Crystal  Symmetry  System  experiment  Functional  Remark  Result
MnCu3Zn6  P21/m  -  -  r²SCAN  -  nearest-neighbour Cu–Zn distance 2.58 Å; minimum Zn–Zn interatomic distance 2.60 Å; minimum Mn–Mn interatomic distance 2.63 Å
Hf2Ti2CN2  Imm2  -  -  GGA-PBEsol  -  lowest ω_opt(Γ) (< 0 if imaginary) 132.9 cm⁻¹; electron-phonon coupling parameter 0.604; electronic mean free path at T = 300 K 3.449 nm
parapierrotite (TlSb5S8)  -  -  -  r2SCAN+rVV10  -  calculated smallest direct gap 1.78 eV; calculated band-gap energy (incl. SOC) 1.67 eV
NaO2Cl  Cmcm  -  -  HSE06+BSE  -  ground-state direct-exciton binding energy 2.958 eV; lowest dipole-allowed exciton energy 3.840 eV
RuNiAg5Al  Pmm2  -  -  DFT-LDA  -  magnetic moment 0.07 Bohr magnetons per atom
rutile IrO2(100)/cubic RbCl(100) stack, lattice match 2  -  -  -  r2SCAN+rVV10 with HSE06 band edges  this method failed a lab check: a barrier's change between two metals on one substrate  barrier height ΦBn 2.60 eV; barrier height ΦBp 3.69 eV
amorphous Si26Ge5Se56S13  -  -  -  r2SCAN+rVV10  a learned potential made the glass  mass density 3.21 g cm⁻³
ordered In0.5Al0.5Se  I4/mcm  -  -  r2SCAN+rVV10  -  density of states at the Fermi energy 0.053 per eV per atom
Gd0.75Ho0.25TaO4  P2/c  random mixed crystal  -  HSE  4f levels left out  calculated VBM–CBM gap 5.67 eV
BaMnO3  P-6m2  -  -  r2SCAN+SOC  -  magnetocrystalline anisotropy energy per unit volume -0.21 MJ/m³; E_MAE -0.085 meV per magnetic atom
amorphous Se61.5Te20.5Si18  -  -  -  r2SCAN+D3  a learned potential made the glass  calculated band gap excluding tail states 1.556 eV
Y3Mg3RhPtCu(10-10) surface  P-6  half a layer of Mg termination above YMgCu, Mg and Rh  -  r²SCAN  -  work function φ 3.34 eV
amorphous La40O60  -  La-site Y  -  HSE  this method failed its lab check; a learned potential made the glass  CTL standard deviation across sites, (+1/0), relative to E_VBM 0.20 eV
ZrTaSb(210) surface  Pnma  -  -  r²SCAN  -  work function φ 4.10 eV
skutterudite RhSb3  -  -  -  BEEF-vdW  -  stiffness matrix element C33 157 GPa; stiffness matrix element C44 42.8 GPa; stiffness matrix element C66 42.8 GPa
Bi2NiGaO6  R3  -  -  r2SCAN+U  -  one-dimensional r.m.s. amplitude of vibration of bismuth atoms at 298 K 0.074 Å; one-dimensional r.m.s. amplitude of vibration of nickel atoms at 298 K 0.071 Å; one-dimensional r.m.s. amplitude of vibration of gallium atoms at 298 K 0.070 Å; one-dimensional r.m.s. amplitude of vibration of oxygen atoms at 298 K 0.084 Å
Dy2O3  Ia-3  Dy-site Sb, at (0, 0, 0), Wyckoff 8a  -  r2SCAN with HSE06 band edges  -  ZPL of the conduction-band-to-defect transition (initial charge state +1) 2.74 eV; Franck-Condon shift dFC for capture of an electron by a center of charge +1 1.08 eV; ⟨ħω⟩ (e⁻ capture, initial q = +1) 55 meV; lower bound on the HR factor for electron capture at charge +1 19.6; peak photon energy emitted if electron capture by the +1 charge state is radiative 1.66 eV
Zr4RuPd  P4/mmm  -  -  GGA-PBEsol  -  mean atomic volume 18.9 A^3/atom
interface of BiLuO3 with SrSn0.5Ti0.5O3 (substrate: LaScO3(001))  -  -  -  a dielectric-dependent hybrid+SOC  -  valence-band offset (BiLuO3 minus SrSn0.5Ti0.5O3) 1.245 eV; calculated Eg(BiLuO3) 3.556 eV; calculated Eg(SrSn0.5Ti0.5O3) 4.954 eV
C18H4I4N4S4  P-1  -  -  r2SCAN+D3(BJ)  doubtful  effective mass of electrons 1.97 m₀
Hf3Te4  C2/m  -  -  r2SCAN+rVV10  -  mean atomic volume 26.2 A^3/atom
IrPTe  P21/c  at a temperature of 600 K  -  r²SCAN  -  lattice contribution to the thermal conductivity parallel to a 17 W/m·K; lattice thermal conductivity along [010] 18 W/m·K; c-axis phonon thermal conductivity kph 20 W/m·K
CaIn2S4  Imma  -  CaIn2S4 (Fd-3m): band gap 1.98 eV  HSE  -  calculated VBM–CBM gap 1.38 eV
amorphous InGaZnO4  -  Cd on Zn's site  -  HSE  this method failed its lab check; a learned potential made the glass  CTL standard deviation across sites, (+1/0), relative to E_VBM 0.20 eV